Task: estimate the r2SCAN meta-GGA result for YRh3H6 [No. 155].
Answer: hull distance 16 meV/atom, cohesive energy 3.79 eV/atom, DOS at EF 0.25 per eV per atom, γ_bare 6.0 mJ/(mol K²) and crystallographic density Dx 7.91 g/cm3

Q: What does r2SCAN meta-GGA give for FeNiSi [No. 62]?
A: The hull distance is 32 meV/atom, the cohesive energy is 5.02 eV/atom, the DOS at EF is 0.33 per eV per atom, the γ_bare is 2.37 mJ/(mol K²) and the crystallographic density Dx is 6.93 g/cm3.

Task: estimate the r2SCAN meta-GGA result for Sc8Co2Bi [No. 12].
Answer: hull distance 98 meV/atom, cohesive energy 4.19 eV/atom, DOS at EF 0.75 per eV per atom, γ_bare 19.4 mJ/(mol K²), crystallographic density Dx 4.73 g/cm3 and ΔHf (incl. SOC) -0.185 eV/atom

Q: What does r2SCAN meta-GGA give for NiMnSe3 [R-3]?
A: The hull distance is 82 meV/atom, the cohesive energy is 3.58 eV/atom, the DOS at EF is 0.16 per eV per atom, the γ_bare is 1.95 mJ/(mol K²) and the crystallographic density Dx is 6.13 g/cm3.

Q: What does r2SCAN meta-GGA give for Sr6AlSi2 [No. 12]?
A: The hull distance is 68 meV/atom, the cohesive energy is 2.93 eV/atom, the DOS at EF is 0.51 per eV per atom, the γ_bare is 10.89 mJ/(mol K²) and the crystallographic density Dx is 3.12 g/cm3.

Q: What does r2SCAN meta-GGA give for Pd8SnTe2 [No. 8]?
A: The hull distance is 32 meV/atom, the cohesive energy is 4.03 eV/atom, the DOS at EF is 0.35 per eV per atom, the γ_bare is 9.1 mJ/(mol K²), the crystallographic density Dx is 10.71 g/cm3 and the ΔHf (incl. SOC) is -0.332 eV/atom.

Task: estimate the r2SCAN meta-GGA result for MnPtCu14 [No. 38].
Answer: hull distance 48 meV/atom, cohesive energy 4.01 eV/atom, DOS at EF 0.29 per eV per atom, γ_bare 10.7 mJ/(mol K²), crystallographic density Dx 9.89 g/cm3 and ΔHf (incl. SOC) -0.045 eV/atom

Q: What does r2SCAN meta-GGA give for Ta8VGa2 [No. 12]?
A: The hull distance is 102 meV/atom, the cohesive energy is 6.82 eV/atom, the DOS at EF is 0.80 per eV per atom, the γ_bare is 20.7 mJ/(mol K²), the crystallographic density Dx is 14.47 g/cm3 and the ΔHf (incl. SOC) is -0.092 eV/atom.

Task: estimate the r2SCAN meta-GGA result for Ba2Ag4InSn3 [No. 115].
Answer: hull distance 22 meV/atom, cohesive energy 3.18 eV/atom, DOS at EF 0.46 per eV per atom, γ_bare 10.9 mJ/(mol K²), crystallographic density Dx 7.28 g/cm3 and ΔHf (incl. SOC) -0.409 eV/atom

Q: What does r2SCAN meta-GGA give for Ni12Cu3Zn [P4/mmm]?
A: The hull distance is 46 meV/atom, the cohesive energy is 4.30 eV/atom, the DOS at EF is 0.76 per eV per atom, the γ_bare is 28.8 mJ/(mol K²) and the crystallographic density Dx is 9.25 g/cm3.

Task: estimate the r2SCAN meta-GGA result for Ba12Sr6Mg [R-3].
Answer: hull distance 51 meV/atom, cohesive energy 1.92 eV/atom, DOS at EF 1.06 per eV per atom, γ_bare 47.5 mJ/(mol K²) and crystallographic density Dx 3.07 g/cm3

Q: What does r2SCAN meta-GGA give for CrNi2Pd9 [No. 123]?
A: The hull distance is 45 meV/atom, the cohesive energy is 4.17 eV/atom, the DOS at EF is 1.47 per eV per atom, the γ_bare is 41.5 mJ/(mol K²) and the crystallographic density Dx is 10.94 g/cm3.

Task: estimate the r2SCAN meta-GGA result for Ti3Cu [No. 123].
Answer: hull distance 37 meV/atom, cohesive energy 4.54 eV/atom, DOS at EF 0.72 per eV per atom, γ_bare 6.80 mJ/(mol K²) and crystallographic density Dx 5.48 g/cm3

Q: What does r2SCAN+rVV10 give for Y2PCl2 [P-3m1]?
A: The hull distance is 0.0 meV/atom, the cohesive energy is 5.27 eV/atom, the DOS at EF is 0.24 per eV per atom, the γ_bare is 2.85 mJ/(mol K²) and the crystallographic density Dx is 3.76 g/cm3.

Q: What does r2SCAN meta-GGA give for InGaSn5 [No. 123]?
A: The hull distance is 192 meV/atom, the cohesive energy is 2.88 eV/atom, the DOS at EF is 0.49 per eV per atom, the γ_bare is 8.12 mJ/(mol K²), the crystallographic density Dx is 6.89 g/cm3 and the ΔHf (incl. SOC) is 0.196 eV/atom.

Q: What does r2SCAN meta-GGA give for Y2Ni4Ga3Sn [P-4m2]?
A: The hull distance is 39 meV/atom, the cohesive energy is 4.43 eV/atom, the DOS at EF is 0.60 per eV per atom, the γ_bare is 14.0 mJ/(mol K²), the crystallographic density Dx is 7.35 g/cm3 and the ΔHf (incl. SOC) is -0.566 eV/atom.

Q: What does r2SCAN meta-GGA give for Sc2CuB6 [Pbam]?
A: The hull distance is 8 meV/atom, the cohesive energy is 6.05 eV/atom, the DOS at EF is 0.29 per eV per atom, the γ_bare is 6.12 mJ/(mol K²) and the crystallographic density Dx is 4.29 g/cm3.

Task: estimate the r2SCAN meta-GGA result for Ag5In2Ga2 [No. 12].
Answer: hull distance 61 meV/atom, cohesive energy 2.74 eV/atom, DOS at EF 0.30 per eV per atom, γ_bare 6.30 mJ/(mol K²) and crystallographic density Dx 8.75 g/cm3

Q: What does r2SCAN meta-GGA give for Zr4Nb2Ga3N3 [No. 15]?
A: The hull distance is 124 meV/atom, the cohesive energy is 6.00 eV/atom, the DOS at EF is 0.44 per eV per atom, the γ_bare is 12.4 mJ/(mol K²) and the crystallographic density Dx is 7.24 g/cm3.

Q: What does r2SCAN meta-GGA give for V6MoRu5 [No. 65]?
A: The hull distance is 7 meV/atom, the cohesive energy is 5.74 eV/atom, the DOS at EF is 0.91 per eV per atom, the γ_bare is 25.8 mJ/(mol K²) and the crystallographic density Dx is 9.27 g/cm3.

Q: What does r2SCAN meta-GGA give for NiRuP [No. 129]?
A: The hull distance is 8 meV/atom, the cohesive energy is 5.36 eV/atom, the DOS at EF is 0.41 per eV per atom, the γ_bare is 2.91 mJ/(mol K²) and the crystallographic density Dx is 8.25 g/cm3.

Q: What does r2SCAN meta-GGA give for Rh2AuGe4 [No. 166]?
A: The hull distance is 93 meV/atom, the cohesive energy is 4.49 eV/atom, the DOS at EF is 0.41 per eV per atom, the γ_bare is 6.72 mJ/(mol K²), the crystallographic density Dx is 9.52 g/cm3 and the ΔHf (incl. SOC) is -0.235 eV/atom.

Q: What does r2SCAN meta-GGA give for Zn4GaAl4 [No. 139]?
A: The hull distance is 59 meV/atom, the cohesive energy is 2.51 eV/atom, the DOS at EF is 0.36 per eV per atom, the γ_bare is 7.65 mJ/(mol K²) and the crystallographic density Dx is 5.23 g/cm3.

Q: What does r2SCAN meta-GGA give for CrPd12Ag3 [No. 123]?
A: The hull distance is 11 meV/atom, the cohesive energy is 3.89 eV/atom, the DOS at EF is 1.22 per eV per atom, the γ_bare is 45.9 mJ/(mol K²) and the crystallographic density Dx is 11.24 g/cm3.

Q: What does r2SCAN+rVV10 give for ordered La3PTe0.5Se1.5 [No. 12]?
A: The hull distance is 21 meV/atom, the cohesive energy is 5.68 eV/atom, the DOS at EF is 0.39 per eV per atom, the γ_bare is 5.46 mJ/(mol K²), the crystallographic density Dx is 6.04 g/cm3 and the ΔHf (incl. SOC) is -2.092 eV/atom.

Q: What does r2SCAN meta-GGA give for HfVGa [No. 139]?
A: The hull distance is 17 meV/atom, the cohesive energy is 5.05 eV/atom, the DOS at EF is 0.42 per eV per atom, the γ_bare is 2.94 mJ/(mol K²), the crystallographic density Dx is 9.70 g/cm3 and the ΔHf (incl. SOC) is -0.423 eV/atom.

As measured, Rh (Fm-3m) has a cohesive energy of 133 kcal/mol, or 5.77 eV per atom (300 K, heat of atomization), a Sommerfeld coefficient of 4.9 mJ/(mol K²) (from 1.2 to 2.0 K data) and a density of 12.41 g/cm³ (wrought metal).
Task: estimate the r2SCAN meta-GGA result for Rh [P63/mmc].
Answer: hull distance 22 meV/atom, cohesive energy 5.42 eV/atom, DOS at EF 1.33 per eV per atom, γ_bare 3.15 mJ/(mol K²) and crystallographic density Dx 12.44 g/cm3

Q: What does r2SCAN meta-GGA give for LaRu2As2 [P4/nmm]?
A: The hull distance is 65 meV/atom, the cohesive energy is 5.26 eV/atom, the DOS at EF is 0.63 per eV per atom, the γ_bare is 7.40 mJ/(mol K²) and the crystallographic density Dx is 8.84 g/cm3.

Q: What does r2SCAN meta-GGA give for Mg2Rh5BeB2 [No. 127]?
A: The hull distance is 0.0 meV/atom, the cohesive energy is 5.32 eV/atom, the DOS at EF is 0.28 per eV per atom, the γ_bare is 6.7 mJ/(mol K²) and the crystallographic density Dx is 8.23 g/cm3.

Task: estimate the r2SCAN meta-GGA result for SrZn2AlGe [No. 107].
Answer: hull distance 39 meV/atom, cohesive energy 2.83 eV/atom, DOS at EF 0.23 per eV per atom, γ_bare 2.75 mJ/(mol K²) and crystallographic density Dx 5.19 g/cm3

Q: What does r2SCAN meta-GGA give for LaCuPO [No. 129]?
A: The hull distance is 30 meV/atom, the cohesive energy is 5.47 eV/atom, the DOS at EF is 0.36 per eV per atom, the γ_bare is 3.40 mJ/(mol K²) and the crystallographic density Dx is 6.06 g/cm3.

Q: What does r2SCAN meta-GGA give for Y2Mg3Ga2 [No. 12]?
A: The hull distance is 88 meV/atom, the cohesive energy is 3.13 eV/atom, the DOS at EF is 0.64 per eV per atom, the γ_bare is 10.57 mJ/(mol K²) and the crystallographic density Dx is 3.96 g/cm3.